{"formula": "Ce2Te4O11Cl2", "sg": "P-1", "xc": "r2SCAN", "G-modulus [GPa]": 16.6, "elastic modulus (E) [GPa]": 41.0, "Poisson ratio": 0.23, "density [g/cm3]": 4.76, "bulk modulus [GPa]": 17.4, "universal anisotropy factor AU": 2.9}
{"formula": "monoclinic Sc4SbTe4", "sg": "C2/m", "xc": "r²SCAN+rVV10", "second-order elastic constant C11 [GPa]": 86.5, "second-order elastic constant C12 [GPa]": 36.1, "second-order elastic constant C13 [GPa]": 26.2, "second-order elastic constant C22 [GPa]": 101, "second-order elastic constant C23 [GPa]": 20.6, "second-order elastic constant C33 [GPa]": 111}
{"formula": "Mg3AuZn2", "sg": "Cmmm", "xc": "r2SCAN", "400–700 nm absorption cross section per volume of a sphere in water in the small-particle limit [μm²/μm³]": 9.0, "700–1350 nm absorption cross section per volume of a sphere in water in the small-particle limit [μm²/μm³]": 1.3}
{"formula": "trigonal Pt2Al3", "sg": "P-3m1", "xc": "r2SCAN", "400–700 nm absorption cross section per volume of a sphere in water in the small-particle limit [μm²/μm³]": 16, "700–1350 nm absorption cross section per volume of a sphere in water in the small-particle limit [μm²/μm³]": 9.4}
{"formula": "Pd4AuZn3", "sg": "P4/mmm", "xc": "r2SCAN", "Drude plasma energy ħΩ_p [eV]": 6.24, "rms electron group velocity at EF [×10⁵ m/s]": 9.23, "figure of merit ρ0λ [×10⁻¹⁶ Ω m²]": 12.6, "smallest intraband plasma frequency [eV]": 5.57, "maximum plasma frequency [eV]": 7.40, "figure of merit ρλ along the optimal transport axis [×10⁻¹⁶ Ω m²]": 8.77}
{"formula": "orthorhombic ErIrGa", "sg": "Pnma", "xc": "r2SCAN", "bare Drude plasma energy [eV]": 3.79, "minimum unscreened plasma energy over polarizations [eV]": 2.32, "lowest plasmon excitation energy [eV]": 15.37, "Q_LSP (−ε′/ε″) at 633 nm": 0.01, "αs (opaque sample) [%]": 41, "luminous transmittance T_lum for a 10 nm thin film [%]": 26}
{"formula": "Cs2Ag2ZrSe4", "sg": "C222", "xc": "GAM", "remark": "doubtful", "mh* (harmonic average over directions) [m0]": 0.935}
{"formula": "triclinic AgBiFe2O6(O2)", "sg": "P1", "case": "(1 1 1) slab, O termination above FeO and, on the other side, O termination above O and FeO", "xc": "r2SCAN", "γ_avg [J/m²]": 0.60, "unoccupied surface-state position below the conduction band edge [eV]": 0.34, "average of the principal surface stresses (mean of both faces, tension positive) [N/m]": 0.6}
{"formula": "orthorhombic SrZnS2", "sg": "Pnma", "xc": "r2SCAN", "energy above the hull (EAH) [meV/atom]": 82, "cohesive energy Ec [eV atom⁻¹]": 3.93, "density [g/cm3]": 3.80}
{"formula": "cubic Ra2ScPtO6", "sg": "Fm-3m", "case": "N_O center, 1-in-24 replacement", "xc": "r²SCAN+rVV10", "density of electronic states g(E) within roughly 0.4 eV on either side of the Fermi level [states/eV per atom]": 0.525}
{"formula": "monoclinic RbNpBr6", "sg": "C2/m", "xc": "r²SCAN+rVV10", "net magnetization [μ_B/atom]": 0.0}
{"formula": "K6CdF8", "sg": "Fm-3m", "xc": "r2SCAN", "average Bader charge of K [e]": 0.88, "average Bader charge of Cd [e]": 1.45, "average Bader charge of F [e]": -0.84}
{"formula": "CsSrH3", "sg": "Pm-3m", "case": "+2% uniaxial strain along [001], other dimensions held", "xc": "HSE06@PBE", "calculated smallest direct gap [eV]": 3.803}
{"formula": "orthorhombic Mg4SO3", "sg": "Amm2", "xc": "HSE06", "remark": "doubtful", "mh* (harmonic average over directions) [m0]": 0.743}
{"formula": "monoclinic Sr6Sb3P", "sg": "P21/c", "xc": "r²SCAN+rVV10", "valence-band hole effective mass at an angle of 7° to c [m0]": 1.2, "hole mass along the b-axis [m0]": 2.9, "hole effective mass at 7° from the normal to the bc plane [m0]": 4.3}
{"formula": "CaB4O7", "sg": "Pmn21", "xc": "r2SCAN", "remark": "signs depend on the cell's orientation", "clamped-ion electro-optic coefficient r13 [pm/V]": -0.41, "clamped-ion electro-optic coefficient r23 [pm/V]": -0.30, "clamped-ion electro-optic coefficient r51 [pm/V]": -0.41, "clamped-ion electro-optic coefficient r42 [pm/V]": -0.30, "clamped-ion electro-optic coefficient r33 [pm/V]": 0.62}
{"formula": "HfZr3Mo8", "sg": "R3m", "xc": "r2SCAN", "average interband dielectric loss factor ε″ over the 800–2500 nm band": 38}
{"formula": "Ca4TeS3", "sg": "C2/m", "xc": "r²SCAN+rVV10", "bulk modulus [GPa]": 55}
{"formula": "tetragonal Rh2Pt9Cu", "sg": "P4/mmm", "xc": "r2SCAN", "average Bader charge of Rh [e]": 0.29, "average Bader charge of Pt [e]": -0.12, "average Bader charge of Cu [e]": 0.49}
{"formula": "AlGaN2(0001)–LaSe interface", "xc": "r²SCAN with HSE06 band edges", "remark": "this method failed its lab check", "ΦBn [eV]": 0.32, "ΦBp [eV]": 3.87}
{"formula": "CaBe2Ge2-type NdNi2As2", "xc": "r2SCAN", "unscreened plasma frequency [eV]": 3.9, "root-mean-square Fermi velocity [×10⁶ m/s]": 0.55, "electron–phonon coupling-weighted log-average phonon energy ħω_log [meV]": 10, "Allen–Dynes root-mean-square phonon frequency ω2 [meV]": 14, "λ⟨(ħω)²⟩ [meV²]": 91, "phonon energy at 50% of the integrated e-ph coupling strength λ [meV]": 9.0}
{"formula": "trigonal Ti4Nb3Pt2", "sg": "P-3m1", "xc": "r2SCAN", "Ti 3d electron count per atom (filled states)": 2.8, "centre of gravity of the occupied Ti 3d states with respect to the Fermi energy [eV]": -1.73, "Nb 4d electron count per atom (filled states)": 4.6, "centre of gravity of the occupied Nb 4d states with respect to the Fermi energy [eV]": -1.66, "Pt 5d electron count per atom (filled states)": 8.7, "centre of gravity of the occupied Pt 5d states with respect to the Fermi energy [eV]": -4.43}
{"formula": "monoclinic ZnPdGaO4", "sg": "C2/m", "xc": "r2SCAN", "Zn 3d electron count per atom (filled states)": 9.9, "centre of gravity of the occupied Zn 3d states with respect to the Fermi energy [eV]": -6.33, "Pd 4d electron count per atom (filled states)": 8.2, "centre of gravity of the occupied Pd 4d states with respect to the Fermi energy [eV]": -3.95, "Ga 4s electron count per atom (filled states)": 0.5, "centre of gravity of the occupied Ga 4s states with respect to the Fermi energy [eV]": -7.37}
{"formula": "monoclinic MnNi6Zn3", "sg": "P21/m", "xc": "r2SCAN", "Drude plasma energy ħΩ_p [eV]": 4.47, "rms electron group velocity at EF [×10⁵ m/s]": 4.27, "figure of merit ρ0λ [×10⁻¹⁶ Ω m²]": 13.1, "smallest intraband plasma frequency [eV]": 4.05, "maximum plasma frequency [eV]": 4.87, "figure of merit ρλ along the optimal transport axis [×10⁻¹⁶ Ω m²]": 11.8}